Compound & Space group & Case & Method & Remark & Result \\
\hline
monoclinic P$_2$Te$_2$O$_9$ & No. 9 & C-for-O substitution, site 4a at 0.07 0.09 0.17 & r²SCAN with HSE06 band edges & further charges may be stable & free-to-bound emission linewidth at 300 K (electron capture in charge state 0) 0.71 eV \\
rhombohedral BaZrO$_3$ (barium zirconium oxide) & No. 167 & native Zr interstitial & r²SCAN with HSE06 band edges & - & emission bandwidth at 300 K for hole capture by a center of charge +3 0.55 eV \\